First-principles data

With DFT-r2SCAN, we obtain for KGdCuO3 (001) [#12] a ΔE_ads(H2O) at the r²SCAN level of -1.20 eV.

Calculations on LaRuGe (001) [#129] with DFT-r2SCAN yield a ΔE_ads(H2O) at the r²SCAN level of -0.63 eV, a ΔE_ads(NH3) at the r²SCAN level of -0.57 eV and a r²SCAN relative adsorption energy ΔΔE_ads(H2O − NH3) of -0.067 eV.